r2SCAN+rVV10 run on Sb2SeSI2 (Pm) finished: effective mass of holes at 8° to the a-axis = 0.36 mₑ, hole mass along the b-axis = 1.4 mₑ, mh* (8° from c*) = 2.4 mₑ
GGA-PBEsol run on Sb2Te2Se (Immm) finished: E_f = -0.11 eV/atom
GGA-PBEsol run on TlMnF3 (Pm-3m), +2% uniaxial strain along [001], other dimensions held (remark: doubtful) finished: effective mass of electrons = 0.48 mₑ
r2SCAN+rVV10 run on non-crystalline S48Ge32Te20 (remark: a learned potential made the glass) finished: electronic dielectric constant εel = 7.07, zero-frequency dielectric constant = 12.2